First-principles data

At the HSEsol level, cubic Sc₃Sn [#221] shows a unit cell volume of 89.66 Å³ and a number of atoms in the cell of 4.

At the DFT-LDA level, hexagonal CaZn₅ [#191] shows a unit cell volume (Z = 1) of 95.05 Å³.

According to r²SCAN, Pb2Sn2MgCdTe6 [C2] has a unit cell volume of 759.2 Å³ and a number of formula units Z of 2.

At the r²SCAN level, monoclinic MgNb₂O₆ [#14] shows a unit cell volume of 411.5 Å³ and a number of formula units Z of 4.

At the GGA-PBEsol level, orthorhombic CsLa₂Ir₂Si₇ [#63] shows a unit cell volume (Z = 4) of 981.6 Å³ and a volume per atom of 20.45 Å³.

According to DFT-LDA, In4TeSeS2 [Cm] has a unit cell volume of 450.2 Å³, a number of atoms in the cell of 16 and a volume per atom of 28.13 Å³.

According to HSE, rhombohedral CsRb₂Na₃P₂ [#166] has a unit cell volume (hexagonal axes) of 873.2 Å³ and a number of formula units Z of 3.

According to GGA-PBEsol, C54 TiGe₂ has a unit cell volume (24 atoms) of 371.8 Å³ and a volume per atom of 15.49 Å³.

According to r2SCAN+rVV10, BaHfN2 [P4/nmm] has a unit cell volume of 141.8 Å³, a number of formula units Z of 2 and a volume per atom of 17.72 Å³.

At the HSE06+D3 level, Na2CdGe2Se6 [Cc] shows a unit cell volume (Z = 4) of 1143 Å³.

According to r²SCAN, KAgN2S6 [R3m] has a unit cell volume (hexagonal axes) of 668.2 Å³, a number of formula units Z of 3 and a volume per atom of 22.27 Å³.

According to GGA-PBE, Cu3Au-type SnNi₃ has a unit cell volume (4 atoms) of 51.88 Å³ and a volume per atom of 12.97 Å³.

At the r²SCAN level, orthorhombic V₂B₃ [#63] shows a unit cell volume (20 atoms) of 164.6 Å³.

According to GGA-PBEsol, BaZrPbO5 [C2/c] has a unit cell volume (32 atoms) of 528.4 Å³.

According to WC, monoclinic Sc₂InBN₄ [#6] has a unit cell volume of 98.39 Å³ and a number of formula units Z of 1.

According to r²SCAN, monoclinic Y₃Ag₂In₄ [#12] has a unit cell volume (Z = 2) of 435.8 Å³.

At the r2SCAN+rVV10 level, monoclinic YScTe₃ [#11] shows a unit cell volume (Z = 2) of 325.1 Å³.

According to GGA-PBEsol, hexagonal ordered Si₀.₅Ge₀.₅ [#194] has a unit cell volume (4 atoms) of 70.76 Å³.

At the SevenNet-l3i5 (machine-learned potential) level, cubic Hf₃VN₄ [#221] (remark: not the ground state) shows a unit cell volume (8 atoms) of 90.09 Å³.

According to GGA-PBEsol, monoclinic YRhNi₂ [#12] has a unit cell volume of 115.7 Å³ and a number of atoms in the cell of 8.

At the MACE-MPA-0 (machine-learned potential) level, wurtzite InP [P63mc] shows a unit cell volume of 106.7 Å³, a number of atoms in the cell of 4 and a volume per atom of 26.68 Å³.

At the PBE+U level, tetragonal Tl₃Mn₂F₇ [#139] shows a unit cell volume of 419.8 Å³, a number of formula units Z of 2 and a volume per atom of 17.49 Å³.

At the r2SCAN+rVV10 level, monoclinic BiGaHf₂Ti₄O₁₆ [#13] shows a unit cell volume of 512.2 Å³ and a number of atoms in the cell of 48.

At the r²SCAN level, LaZn2P2 [P-3m1] shows a unit cell volume of 100.2 Å³ and a number of atoms in the cell of 5.

According to r2SCAN+rVV10, Sr3IrO6 [R-3] has a unit cell volume (hexagonal axes) of 439.5 Å³ and a number of atoms in the cell of 30.

At the r2SCAN+U level, Fe2WO6 [P42/mnm] shows a unit cell volume (18 atoms) of 193.1 Å³.

According to PET-MAD-S 1.6 (machine-learned potential), monoclinic AuGaTe₂ [#12] (remark: doubtful: it relaxed to a cell whose proportions differ from the given one's by over 8%) has a unit cell volume (Z = 2) of 207.1 Å³.

At the GFN1-xTB (tight binding) level, orthorhombic Al₃BP₄ [#38] shows a unit cell volume (16 atoms) of 306.2 Å³ and a volume per atom of 19.14 Å³.

According to EAM (force field), tetragonal PtAu [#129] has a unit cell volume of 68.20 Å³ and a number of formula units Z of 2.

At the GGA-PBE level, rhombohedral RbDyO₂ [#166] shows a unit cell volume (hexagonal axes) of 210.0 Å³, a number of formula units Z of 3 and a volume per atom of 17.50 Å³.

At the HSEsol level, monoclinic Sr₂SiSe₄ [#14] shows a unit cell volume of 763.6 Å³ and a number of atoms in the cell of 28.

According to r2SCAN+rVV10, KBS2 [R-3c] has a unit cell volume (hexagonal axes, 72 atoms) of 1729 Å³.